Simulation summary

When triclinic Cd₂Zn₄SeS₅ in P1, no. 1 (+3% uniaxial strain along [001], other dimensions held) is calculated with DD-RSH-CAM, the calculated direct gap E_g,dir is 3.057 eV.
We ran r2SCAN+rVV10 on amorphous Si32Te63Se5 (remark: a learned potential made the glass; its conductivities tend to be high) and found that its Cahill-Pohl minimum thermal conductivity at 300 K is 0.23 W/m·K, its high-T Cahill-Watson-Pohl minimum thermal conductivity is 0.24 W/m·K, its longitudinal speed of sound is 2.20 km/s and its transverse speed of sound is 1.22 km/s.